* tetragonal ScZrPd$_2$ (space group P4/mmm, tetragonal): r2SCAN reflectivity for light of wavelength 450 nm 24 %, reflectivity for light of wavelength 550 nm 46 %, reflectivity for light of wavelength 633 nm 66 %, reflectivity for light of wavelength 650 nm 67 %
* rhombohedral Hf$_2$BSe (space group R-3m, rhombohedral): r2SCAN reflectivity for light of wavelength 450 nm 35 %, reflectivity for light of wavelength 550 nm 38 %, reflectivity for light of wavelength 633 nm 41 %, reflectivity for light of wavelength 650 nm 41 %
* tetragonal CaCuAu$_3$ (space group I4mm, tetragonal): r2SCAN reflectivity for light of wavelength 450 nm 50 %, reflectivity for light of wavelength 550 nm 55 %, reflectivity for light of wavelength 633 nm 59 %, reflectivity for light of wavelength 650 nm 58 %
* orthorhombic Y$_2$Rh$_4$Sn$_3$ (space group Cmce, orthorhombic): r2SCAN reflectivity for light of wavelength 450 nm 47 %, reflectivity for light of wavelength 550 nm 53 %, reflectivity for light of wavelength 633 nm 53 %, reflectivity for light of wavelength 650 nm 53 %
* LaNiPN (space group P4/nmm): r2SCAN reflectivity for light of wavelength 450 nm 33 %, reflectivity for light of wavelength 550 nm 29 %, reflectivity for light of wavelength 633 nm 25 %, reflectivity for light of wavelength 650 nm 25 %
* hexagonal Y$_3$PdAl$_5$ (space group P-62m, hexagonal): r2SCAN reflectivity for light of wavelength 450 nm 52 %, reflectivity for light of wavelength 550 nm 52 %, reflectivity for light of wavelength 633 nm 54 %, reflectivity for light of wavelength 650 nm 54 %
* tetragonal Ni$_2$CuZn (space group I4/mmm, tetragonal): r2SCAN reflectivity for light of wavelength 450 nm 52 %, reflectivity for light of wavelength 550 nm 58 %, reflectivity for light of wavelength 633 nm 60 %, reflectivity for light of wavelength 650 nm 61 %
* tetragonal TaZnGaAl (space group I-4m2, tetragonal): r2SCAN reflectivity for light of wavelength 450 nm 48 %, reflectivity for light of wavelength 550 nm 42 %, reflectivity for light of wavelength 633 nm 42 %, reflectivity for light of wavelength 650 nm 42 %
* Hf2InSb3 (space group P-4m2): r2SCAN reflectivity for light of wavelength 450 nm 48 %, reflectivity for light of wavelength 550 nm 43 %, reflectivity for light of wavelength 633 nm 43 %, reflectivity for light of wavelength 650 nm 44 %
* tetragonal CrPdAl$_2$ (space group P4/mmm, tetragonal): r2SCAN reflectivity for light of wavelength 450 nm 49 %, reflectivity for light of wavelength 550 nm 45 %, reflectivity for light of wavelength 633 nm 49 %, reflectivity for light of wavelength 650 nm 49 %
* tetragonal Mg$_4$IrAu$_3$ (space group P4/mmm, tetragonal): r2SCAN reflectivity for light of wavelength 450 nm 73 %, reflectivity for light of wavelength 550 nm 76 %, reflectivity for light of wavelength 633 nm 79 %, reflectivity for light of wavelength 650 nm 79 %
* tetragonal Sc$_2$Ir$_5$B$_2$P (space group P4/mbm, tetragonal): r2SCAN reflectivity for light of wavelength 450 nm 50 %, reflectivity for light of wavelength 550 nm 52 %, reflectivity for light of wavelength 633 nm 47 %, reflectivity for light of wavelength 650 nm 47 %
* orthorhombic Sc$_2$MgPd$_2$ (space group Immm, orthorhombic): r2SCAN reflectivity for light of wavelength 450 nm 40 %, reflectivity for light of wavelength 550 nm 45 %, reflectivity for light of wavelength 633 nm 54 %, reflectivity for light of wavelength 650 nm 55 %
* orthorhombic CaNi$_2$P$_4$ (space group Fddd, orthorhombic): r2SCAN reflectivity for light of wavelength 450 nm 42 %, reflectivity for light of wavelength 550 nm 39 %, reflectivity for light of wavelength 633 nm 41 %, reflectivity for light of wavelength 650 nm 41 %
* orthorhombic MgAg$_2$ (space group Cmcm, orthorhombic): r2SCAN reflectivity for light of wavelength 450 nm 65 %, reflectivity for light of wavelength 550 nm 79 %, reflectivity for light of wavelength 633 nm 87 %, reflectivity for light of wavelength 650 nm 88 %
* tetragonal LaMg$_2$AuIn (space group I4mm, tetragonal): r2SCAN reflectivity for light of wavelength 450 nm 53 %, reflectivity for light of wavelength 550 nm 61 %, reflectivity for light of wavelength 633 nm 62 %, reflectivity for light of wavelength 650 nm 63 %
* monoclinic Au$_2$Zn$_4$Ga (space group C2/m, monoclinic): r2SCAN reflectivity for light of wavelength 450 nm 71 %, reflectivity for light of wavelength 550 nm 71 %, reflectivity for light of wavelength 633 nm 70 %, reflectivity for light of wavelength 650 nm 70 %
* tetragonal Nb$_5$Cr$_4$Ru (space group P4/mmm, tetragonal): r2SCAN reflectivity for light of wavelength 450 nm 59 %, reflectivity for light of wavelength 550 nm 60 %, reflectivity for light of wavelength 633 nm 58 %, reflectivity for light of wavelength 650 nm 58 %
* orthorhombic Zn$_2$Ga$_5$Sn (space group Immm, orthorhombic): r2SCAN reflectivity for light of wavelength 450 nm 88 %, reflectivity for light of wavelength 550 nm 87 %, reflectivity for light of wavelength 633 nm 86 %, reflectivity for light of wavelength 650 nm 86 %
* BaPtCuZn (space group R3m): r2SCAN reflectivity for light of wavelength 450 nm 50 %, reflectivity for light of wavelength 550 nm 49 %, reflectivity for light of wavelength 633 nm 52 %, reflectivity for light of wavelength 650 nm 53 %
* tetragonal Ca$_2$Pt$_4$Sn$_3$Bi (space group P-4m2, tetragonal): r2SCAN reflectivity for light of wavelength 450 nm 40 %, reflectivity for light of wavelength 550 nm 56 %, reflectivity for light of wavelength 633 nm 63 %, reflectivity for light of wavelength 650 nm 63 %
* orthorhombic Pt$_5$Cu$_2$Al (space group Pbam, orthorhombic): r2SCAN reflectivity for light of wavelength 450 nm 60 %, reflectivity for light of wavelength 550 nm 65 %, reflectivity for light of wavelength 633 nm 68 %, reflectivity for light of wavelength 650 nm 69 %
* trigonal Ca$_2$Zn$_6$Ga (space group P-3m1, trigonal): r2SCAN reflectivity for light of wavelength 450 nm 66 %, reflectivity for light of wavelength 550 nm 70 %, reflectivity for light of wavelength 633 nm 77 %, reflectivity for light of wavelength 650 nm 78 %
* hexagonal YNiSb (space group P6$_3$mc, hexagonal): r2SCAN reflectivity for light of wavelength 450 nm 44 %, reflectivity for light of wavelength 550 nm 52 %, reflectivity for light of wavelength 633 nm 56 %, reflectivity for light of wavelength 650 nm 55 %